Simulation summary

BEEF-vdW predicts that ScMnCl₅ (space group C2/c) (collinear uudd ordering) has a largest on-site spin moment of 4.414 Bohr magnetons and a ΔE vs. the calculation with initially parallel spins of -1.188 meV per Mn atom.

r²SCAN+rVV10 predicts that AgAlSe₂(103) (I4̄2d) grown on La₂SiO₅(010) (P2₁/c) has a work of separation W_sep of 1.07 J m⁻², a shortest nearest-neighbour distance across the interface of 1.75 Å and an interface dipole of 1.64 eV.

r²SCAN with spin–orbit coupling gives TlMnSbCl₆ (space group P312) a magnetic anisotropy energy (MAE) of 0.0075 meV per magnetic atom.

TM predicts that a neutral vanadium vacancy (site 2 of 3) in V₆WMo (space group P4/mmm) (32-atom supercell, elemental reference states) (remark: doubtful: it includes the strain energy of another functional's geometry) has a formation energy of 3.32 eV.

DFT-HSE06 gives FrLa₂AgS₄ (space group Cmcm) a calculated minimum direct band gap of 2.33 eV, a calculated SOC-corrected band gap of 2.30 eV and a calculated direct band gap with SOC of 2.30 eV.

DFT-r2SCAN gives the tetragonal chromium monoboride (101) surface (Cr-terminated, with B and Cr beneath) a work function Φ of 4.01 eV. In experiments on CrB (Cmcm), the work function is 3.03 eV (298 K).

DFT-r2SCAN gives Cs3Pb2F7 (space group I4/mmm) a basal-plane hole effective mass of 0.41 m_0.

DFT-HSE06 gives the (100) surface of HgTlCl (space group P4/nmm) (6.5 Å film) (remark: doubtful: it includes the strain energy of another functional's geometry) a surface formation energy of 0.12 J m⁻².

AM05 gives Pt2Mo-type VNi₂ (space group Immm) ((010) biaxial strain, ε = +0.8%) a N(E) within ~0.2 eV of E_F of 0.882 states/eV per atom and a ⟨v_F⟩ of 3.355 10⁵ m/s.

DFT-PBEsol gives Nb₂Ni₇ (space group C2/m) (+4.5% [100]/[010] shear strain) a N(E) within ~0.2 eV of E_F of 0.766 states/eV per atom, a strain-induced change in total energy of 8.814 meV atom⁻¹ and a shear stress of 5.320 GPa.

DFT-r2SCAN predicts that the MgRhCuAu (010) surface (space group Pmmm) (MgAu-terminated, with RhCu beneath and, on the other side, RhCu-terminated, with MgAu beneath) has an averaged surface energy E_surf of 1.71 J m⁻² and a directionally averaged mean tensile surface stress f of 1.6 N/m.

r²SCAN+rVV10 predicts that VMoS₄ (space group P6̄m2) has a spectral reflectance R(λ) at 450 nm of 41 %, a spectral reflectance R(λ) at 550 nm of 40 %, a spectral reflectance R(λ) at 633 nm of 38 % and a spectral reflectance R(λ) at 650 nm of 38 %.

DFT-HSE06 gives As vacancy in chalcopyrite GaAlAs2 (space group I-42d) (remark: further charges may be stable) a transition level ε(+3/+1) measured from the VBM of 0.24 eV, a transition level ε(+3/+1) measured down from the CBM of 1.84 eV, a transition level ε(+1/-1) measured from the VBM of 1.05 eV, a transition level ε(+1/-1) measured down from the CBM of 1.03 eV, a transition level ε(-1/-3) measured from the VBM of 1.85 eV and a transition level ε(-1/-3) measured down from the CBM of 0.23 eV.

r²SCAN+U predicts that AgMnVSe₄ (space group Imma) has a compression modulus of 62 GPa.

DFT-r2SCAN gives NiRh₂ (space group I4/mmm) (lattice parameters set to IrRh₂ values) a calculated electronic band gap of 0.00 eV.

DFT-PBEsol predicts that Ca₂Mg₄SSe₅ (space group P1̄) has a mean electronic dielectric constant ε_∞ of 6.291 and an isotropically averaged refractive index n(λ → ∞) of 2.508.